Computed values

| compound | space group | functional | result |
|---|---|---|---|
| intermetallic Co5Pd | Cmmm | r2SCAN meta-GGA | interband imaginary permittivity ε″ at 0.5 eV 69; interband imaginary permittivity ε″ at 0.75 eV 43; interband imaginary permittivity ε″ at 1 eV 37; interband imaginary permittivity ε″ at 1.25 eV 29; interband imaginary permittivity ε″ at 1.5 eV 23; interband imaginary permittivity ε″ at 2 eV 22 |
| AgTeSe3 | C2/m | r²SCAN+rVV10 | interband imaginary permittivity ε″ at 0.5 eV 1.3; interband imaginary permittivity ε″ at 0.75 eV 2.0; interband imaginary permittivity ε″ at 1 eV 6.0; interband imaginary permittivity ε″ at 1.25 eV 9.2; interband imaginary permittivity ε″ at 1.5 eV 16; interband imaginary permittivity ε″ at 2 eV 31 |
| intermetallic Zr5Cd3 | P4/mmm | r2SCAN meta-GGA | interband imaginary permittivity ε″ at 0.5 eV 67; interband imaginary permittivity ε″ at 0.75 eV 44; interband imaginary permittivity ε″ at 1 eV 34; interband imaginary permittivity ε″ at 1.25 eV 29; interband imaginary permittivity ε″ at 1.5 eV 26; interband imaginary permittivity ε″ at 2 eV 19 |
| intermetallic Mg5Au3 | P6_3/mcm | r2SCAN meta-GGA | interband imaginary permittivity ε″ at 0.5 eV 148; interband imaginary permittivity ε″ at 0.75 eV 83; interband imaginary permittivity ε″ at 1 eV 71; interband imaginary permittivity ε″ at 1.25 eV 38; interband imaginary permittivity ε″ at 1.5 eV 22; interband imaginary permittivity ε″ at 2 eV 12 |
| intermetallic Sr2Au3Al | Fmmm | r2SCAN meta-GGA | interband imaginary permittivity ε″ at 3 eV 3.8; interband imaginary permittivity ε″ at 5 eV 5.3 |
| Cu9S5 | R-3m | r2SCAN meta-GGA | interband imaginary permittivity ε″ at 3 eV 4.8; interband imaginary permittivity ε″ at 5 eV 8.1 |
| intermetallic ScIrSn2 | Cmcm | r2SCAN meta-GGA | interband imaginary permittivity ε″ at 0.5 eV 23; interband imaginary permittivity ε″ at 0.75 eV 23; interband imaginary permittivity ε″ at 1 eV 29; interband imaginary permittivity ε″ at 1.25 eV 32; interband imaginary permittivity ε″ at 1.5 eV 33; interband imaginary permittivity ε″ at 2 eV 24 |
| MAX-phase GaZr2C | - | r2SCAN meta-GGA | interband imaginary permittivity ε″ at 0.5 eV 27; interband imaginary permittivity ε″ at 0.75 eV 21; interband imaginary permittivity ε″ at 1 eV 20; interband imaginary permittivity ε″ at 1.25 eV 18; interband imaginary permittivity ε″ at 1.5 eV 20; interband imaginary permittivity ε″ at 2 eV 16 |
| scandium osmium carbide Sc3OsC4 | Immm | r2SCAN meta-GGA | interband imaginary permittivity ε″ at 3 eV 14; interband imaginary permittivity ε″ at 5 eV 8.0 |
| AgAl5 | P-3m1 | r2SCAN meta-GGA | interband imaginary permittivity ε″ at 0.5 eV 171; interband imaginary permittivity ε″ at 0.75 eV 126; interband imaginary permittivity ε″ at 1 eV 90; interband imaginary permittivity ε″ at 1.25 eV 55; interband imaginary permittivity ε″ at 1.5 eV 37; interband imaginary permittivity ε″ at 2 eV 32 |
| calcium yttrium nickel silicide CaYNi4Si4 | P4/mmm | r2SCAN meta-GGA | interband imaginary permittivity ε″ at 0.5 eV 66; interband imaginary permittivity ε″ at 0.75 eV 44; interband imaginary permittivity ε″ at 1 eV 28; interband imaginary permittivity ε″ at 1.25 eV 16; interband imaginary permittivity ε″ at 1.5 eV 12; interband imaginary permittivity ε″ at 2 eV 8.4 |
| Nb2Ni2Ru | P4/mbm | r2SCAN meta-GGA | interband imaginary permittivity ε″ at 0.5 eV 75; interband imaginary permittivity ε″ at 0.75 eV 51; interband imaginary permittivity ε″ at 1 eV 41; interband imaginary permittivity ε″ at 1.25 eV 32; interband imaginary permittivity ε″ at 1.5 eV 25; interband imaginary permittivity ε″ at 2 eV 30 |
| Rh4IrAl5 | P4/mmm | r2SCAN meta-GGA | interband imaginary permittivity ε″ at 3 eV 12; interband imaginary permittivity ε″ at 5 eV 5.5 |
| Tl4PoSe5 | I4/m | r²SCAN+rVV10 | interband imaginary permittivity ε″ at 0.5 eV 58; interband imaginary permittivity ε″ at 0.75 eV 27; interband imaginary permittivity ε″ at 1 eV 19; interband imaginary permittivity ε″ at 1.25 eV 13; interband imaginary permittivity ε″ at 1.5 eV 18; interband imaginary permittivity ε″ at 2 eV 27 |
| lutetium nickel boride Lu2Ni3B6 | Cmmm | r2SCAN meta-GGA | interband imaginary permittivity ε″ at 3 eV 12; interband imaginary permittivity ε″ at 5 eV 6.1 |
| AgAl | P4/nmm | r2SCAN meta-GGA | interband imaginary permittivity ε″ at 0.5 eV 37; interband imaginary permittivity ε″ at 0.75 eV 40; interband imaginary permittivity ε″ at 1 eV 46; interband imaginary permittivity ε″ at 1.25 eV 49; interband imaginary permittivity ε″ at 1.5 eV 30; interband imaginary permittivity ε″ at 2 eV 19 |